Simulation summary

## Fe in No. 225
DFT (PBEsol) results
remark: doubtful
volume of the conventional unit cell: 39.41 Å³
number of atoms in the cell: 4

## Al6Sn5 in No. 167
HSE06 hybrid DFT results
volume of the conventional unit cell (hexagonal axes, 66 atoms): 1649 Å³